Computed values

According to r²SCAN, K2NaCoC6N6 (space group P2_1/c) has an electron effective mass m* of 33.00 m0.